DFT results

compound; symmetry; case; functional; result
V2Se9; C2/c; neutral point defect v_Se, site 8f at 0.06 0.15 0.96, Se-rich; r²SCAN+rVV10; defect formation energy 0.60 eV
MgPSeS2; C2/m; -; r²SCAN+rVV10 shifted to the HSE06 gap; "refractive index in the long-wavelength limit 2.35; high-frequency dielectric constant 5.50; index of refraction at 589 nm 2.45; optical anisotropy Δn in the long-wavelength limit 0.295; Δn at 589 nm 0.344; Abbe value 18"
MgMnV4O12; P1; -; r²SCAN+U; calculated VBM–CBM gap 0.98 eV
ordered Nb2In0.5Ga0.5C; P-6m2; -; revTPSS; electronic density of states near the Fermi level (within about 0.2 eV) 0.433 states/eV per atom